YSeI (Pmmn)
functional: PBE
unit-cell volume (6 atoms): 244.9 Å³
volume per atom: 40.82 Å³

Zn2STe (P-4m2, tetragonal)
functional: PW91
unit-cell volume: 97.08 Å³
number of formula units Z: 1
volume per atom: 24.27 Å³

KTaO3 (Cmcm)
functional: PBEsol
unit-cell volume: 395.5 Å³
number of atoms in the cell: 20

In3Ga2As2Bi3 (R3m, rhombohedral)
functional: PBEsol
unit-cell volume (hexagonal axes): 943.0 Å³
number of formula units Z: 3
volume per atom: 31.43 Å³

epsilon-iron monosilicide (P213, cubic)
functional: PBEsol
unit-cell volume: 85.23 Å³
number of atoms in the cell: 8

thallium monochloride (TlCl) (Fm-3m, cubic)
functional: PBE
unit-cell volume: 276.0 Å³
number of formula units Z: 4

Ag3MgCa2 (P-3m1, trigonal)
functional: r²SCAN
unit-cell volume (12 atoms): 273.8 Å³

MnSrSeO6 (P312, trigonal)
functional: r2SCAN+U
unit-cell volume: 113.0 Å³
number of atoms in the cell: 9

VMnSe3 (P21/m, monoclinic)
functional: rVV10
unit-cell volume (Z = 2): 202.3 Å³

SrGaZrN3 (R3m)
functional: r2SCAN+rVV10
unit-cell volume (hexagonal axes): 243.4 Å³
number of atoms in the cell: 18
volume per atom: 13.52 Å³

CuKC2 (P42/mmc, tetragonal)
functional: PBEsol
unit-cell volume: 177.8 Å³
number of formula units Z: 2
volume per atom: 22.23 Å³

AlGaS2Se (Cm, monoclinic)
functional: PET-OMAD-S (machine-learned potential)
unit-cell volume: 224.2 Å³
number of atoms in the cell: 10